First-principles data

With r2SCAN+U, we obtain for Co2FeV3(PO4)6 in P1 a mean atoms-in-molecules (AIM) charge on Co of 1.52 e, a mean atoms-in-molecules (AIM) charge on Fe of 2.07 e, a mean atoms-in-molecules (AIM) charge on V of 2.24 e, a mean atoms-in-molecules (AIM) charge on P of 3.90 e and a mean atoms-in-molecules (AIM) charge on O of -1.47 e.

Calculations on TiO2-Nb2O5 glass (molar ratio 75.8:24.2) with r2SCAN with HSE06's shift (remark: a learned potential made the glass) yield a calculated E_Tauc of 4.061 eV and a n(633 nm) of 2.340.

With r²SCAN, we obtain for MgGa2O4 in P4_122 an ε_inf of 3.56, an ionic dielectric constant of 6.00, a refr. index of 1.89, a birefringence Δn of 0.001, an optical reflectivity at photon energies below E_g of 0.094 and a clamped-ion polarisability of 7.77 Å³ per formula unit. When MgGa2O4 (spinel, Fd-3m) is measured, the refractive index is 1.869 (single crystal, at 800 nm, ellipsometry).

Calculations on CuAuIn2S4 in Fmm2 (evaluated at temperature T = 300 K) with r²SCAN yield a 50% thermal conductivity accumulation frequency at 100 nm grain size of 41 cm⁻¹ and a 90% thermal conductivity accumulation frequency at 100 nm grain size of 83 cm⁻¹.